First-principles data

NbO6OsRb in Cm, No. 8 was studied in HSE06, where its sizes of the largest moments within atomic spheres (Os) equals 0.77 μB.
Within HSE06, K6FeBr8 in I4/mmm is found to have a sizes of the largest moments within atomic spheres (Fe) of 3.69 μB.